First-principles data

PtAsS (P213) by r²SCAN => solar absorption efficiency of a flat surface 54 %, Q_LSP (−ε′/ε″) at 633 nm 0.00, power reflection coefficient at 633 nm 29 %
CdHgMg (P4mm) by r²SCAN => solar absorption efficiency of a flat surface 13 %, Q_LSP (−ε′/ε″) at 300 nm 4.41, power reflection coefficient at 300 nm 87 %, luminous transmittance in daylight (10 nm film) 17 %, polarization contrast in reflectance at 300 nm 8 points, median-to-maximum ratio of the plasma frequencies along the three principal axes 0.97
RuIrP (F-43m) by r²SCAN => solar absorption efficiency of a flat surface 28 %, Q_LSP (−ε′/ε″) at 633 nm 1.34, power reflection coefficient at 633 nm 68 %, luminous transmittance in daylight (10 nm film) 47 %, polarization contrast in reflectance at 633 nm 0 points
Ca3NPt (Cmcm) by r2SCAN+rVV10 => solar absorption efficiency of a flat surface 61 %, Q_LSP (−ε′/ε″) at 1550 nm 1.58, power reflection coefficient at 1550 nm 76 %, polarization contrast in reflectance at 1550 nm 28 points
SrAu2Ga2 (P4/nmm) by r²SCAN => solar absorption efficiency of a flat surface 30 %, Q_LSP (−ε′/ε″) at 250 nm 0.00, power reflection coefficient at 250 nm 34 %, luminous transmittance in daylight (10 nm film) 26 %, polarization contrast in reflectance at 250 nm 4 points
PdTe (Fm-3m) by r²SCAN => solar absorption efficiency of a flat surface 17 %, Q_LSP (−ε′/ε″) at 633 nm 5.05, power reflection coefficient at 633 nm 91 %, luminous transmittance in daylight (10 nm film) 58 %
Ac2Mo3Si4 (P21/c) by r²SCAN => solar absorption efficiency of a flat surface 47 %, Q_LSP (−ε′/ε″) at 250 nm 0.11, power reflection coefficient at 250 nm 44 %, luminous transmittance in daylight (10 nm film) 24 %, polarization contrast in reflectance at 250 nm 6 points, median-to-maximum ratio of the plasma frequencies along the three principal axes 0.90
MoReB (Fmmm) by r²SCAN => solar absorption efficiency of a flat surface 36 %, Q_LSP (−ε′/ε″) at 250 nm 0.12, power reflection coefficient at 250 nm 51 %, luminous transmittance in daylight (10 nm film) 15 %, polarization contrast in reflectance at 250 nm 6 points, median-to-maximum ratio of the plasma frequencies along the three principal axes 0.70